DFT results

Calculations on the 99Ru Mössbauer spectrum of YSc2Ru (space group P4/mmm) with r²SCAN yield an isomer shift (IS) at the Ru site relative to Ru metal of 0.01 mm/s, a quadrupolar coupling constant at the Ru nucleus of 0.54 mm/s, an EFG tensor eigenvalue Vzz for Ru of 6.99 ×10²¹ V/m² and an EFG asymmetry parameter η at the Ru site of 0.00.

Calculations on Mg6NiO8 (space group Fm-3m) (temperature: 300) with HSE06 yield a component of the lattice thermal conductivity tensor along c at room temperature (DFT-HSE06, BTE) of 18.55 W/m-K and an increase in lattice thermal conductivity on isotopic purification at room temperature (HSE06) of 3.7 %.

With r²SCAN+U, we obtain for GaV2O4 (space group #141) a net magnetic moment μ of 0.00 μ_B/atom.

With r²SCAN and r²SCAN+rVV10, we obtain for CaGa2Se4 (space group #66) a highest polar LO phonon frequency of 285 cm⁻¹.